Simulation summary

| compound | symmetry | system | functional | remark | result |
|---|---|---|---|---|---|
| Be1 Te2 Zn1 | Pmn21 | at a temperature of 300 K | r²SCAN+rVV10 | - | median MFP of heat-carrying phonons 320 nm; median group velocity of heat-carrying phonons 2.2 km/s; median phonon scattering time for heat-carrying modes 120 ps |
| C1 N4 Ta3 V2 | P-6m2 | - | PBEsol+DMFT | - | maximum PM-phase persistent d-shell moment 0.197 μB; maximum instantaneous local moment of a d shell 1.730 μB; QP mass enhancement 1.240 |
| Pt8 Y1 | I4/mmm | - | r2SCAN meta-GGA | - | reflectance at 450 nm 54 %; reflectance at 550 nm 61 %; reflectance at 633 nm 68 %; reflectance at 650 nm 68 % |
| O7 S1 Te2 | Pmn21 | - | r²SCAN+rVV10 | - | bulk/shear modulus ratio 1.83; speed of longitudinal sound waves 4.01 km/s; shear sound velocity 2.26 km/s; vm 2.51 km/s; characteristic Debye temperature Θ 312 K; amorphous limit of the lattice thermal conductivity 0.83 W/m·K |
| Ba1 Ge1 O3 | P212121 | - | r2SCAN meta-GGA | - | number of electrons in occupied 5p states per Ba atom 5.9; band center ε_5p − E_VBM of occupied Ba states -9.93 eV; number of electrons in occupied 4s states per Ge atom 0.6; band center ε_4s − E_VBM of occupied Ge states -6.34 eV; number of electrons in occupied 4p states per Ge atom 1.0; band center ε_4p − E_VBM of occupied Ge states -3.30 eV |
| N1 Nb3 P3 Ta1 | Cm | - | DFT-LDA | - | calculated electronic band gap 0.00 eV |
| a-SiO2/largely crystalline HfO2 stack with a dipole layer of 75% Tm/25% Po oxide | - | - | r2SCAN meta-GGA | a learned potential made the glass | added thickness 2.666 angstrom; formation energy per cation from the crystalline oxide 0.044 eV |
| Ag1 Ga1 Se4 Si1 | I-4 | - | r²SCAN+rVV10 | - | elastic constant C16 -0.7 GPa |
| Al6 Lu17 O36 W1 | P1 | - | PBE0 | - | calculated density 8.73 g cm⁻³; formation energy with respect to competing phases 79 meV per atom |
| Co2 Ge2 Ni1 | R3m | - | DFT (PBEsol) | - | volume 11.7 Å³ per atom |
| Ag1 Ba1 Pd1 Sn2 | I-4m2 | - | r2SCAN meta-GGA | - | colour parameter L* 71; color coordinate a* 8; yellowness (b*) 1; chroma (C*ab) 8 |
| Ge2 Pd2 Y1 | I4/mmm | - | r2SCAN meta-GGA | - | plasma frequency along the a axis 4.6 eV; ωp (E ∥ c) 6.9 eV |
| Al(110)–BiOI monolayer interface | - | - | r²SCAN+rVV10 | - | ideal work of separation (unrelaxed) 0.306 J/m²; out-of-plane spacing between the 2D layer and the electrode 3.275 angstrom; work function Φ of the contact 4.055 eV; sheet-induced vacuum level shift 0.141 eV |
| Ag2 Ba1 Si1 Zn1 | Imm2 | - | mBEEF | doubtful: it includes the strain energy of another functional's geometry | heat of formation -0.17 eV per atom |
| Pt2 Ru3 Y8 | Cmmm | - | r2SCAN meta-GGA | - | imaginary part of the interband dielectric function at 0.5 eV 56; imaginary part of the interband dielectric function at 0.75 eV 40; imaginary part of the interband dielectric function at 1 eV 30; imaginary part of the interband dielectric function at 1.25 eV 25; imaginary part of the interband dielectric function at 1.5 eV 17; imaginary part of the interband dielectric function at 2 eV 17 |
| CoPt3 | R-3m | - | r2SCAN meta-GGA | metallic, and in good metals electrons carry most of the heat | bulk/shear modulus ratio 2.82; speed of longitudinal sound waves 4.45 km/s; shear sound velocity 2.18 km/s; vm 2.45 km/s; characteristic Debye temperature Θ 300 K; amorphous limit of the lattice thermal conductivity 0.83 W/m·K |